With r²SCAN, we obtain for Ta4Rh3 in P6/mmm a magnetic moment per atom of 0.00 μB/atom.

With r2SCAN+U, we obtain for FeInCrF6 in C2 a formation energy relative to the convex hull of 43 meV/atom and a crystallographic density Dx of 3.80 g/cm^3.

With r2SCAN+rVV10 with HSE06 band edges, we obtain for interstitial Sb in LaSb3Te6 in P21/m (in the growth that favours it most) (remark: further charges may be stable) an E_form (EF at midgap) of 1.48 eV.

Calculations on Rb2PdF6 in Fm-3m with r2SCAN + SOC yield a magnitude of the valence-band spin splitting of 0.00 meV, a linear spin-splitting coefficient for holes of 0.00 eV Å, a spin splitting ΔCB of 0.00 meV and a spin-splitting parameter α of the conduction band of 0.00 eV Å.